## monoclinic ZrO2 (space group P21/c)
SevenNet-l3i5 (machine-learned potential) results
conventional cell volume (Z = 4): 146.8 Å³
volume per atom: 12.23 Å³

## Zr2Al3 (space group Fdd2)
DFT-r2SCAN results
conventional cell volume (40 atoms): 744.4 Å³
volume per atom: 18.61 Å³

## Pd9Te4 (space group P21/c)
DFT-r2SCAN results
conventional cell volume (52 atoms): 947.4 Å³

## Cu3AlGa2Te6 (space group P31m)
DFT-r2SCAN results
conventional cell volume: 331.0 Å³
number of formula units Z: 1
volume per atom: 27.59 Å³

## Heusler Ni2MnSn
vdW-DF-cx results
conventional cell volume (16 atoms): 213.8 Å³

## AlTaW4 (space group Cmmm)
MS-B86bl results
conventional cell volume: 192.0 Å³
number of atoms in the cell: 12
volume per atom: 16.00 Å³

## Ta2BC (space group Pmmn)
DFT-r2SCAN results
conventional cell volume (16 atoms): 179.4 Å³

## Cu2UO2(PO4)2 (space group C2/m)
r²SCAN+U results
conventional cell volume (30 atoms): 390.6 Å³
volume per atom: 13.02 Å³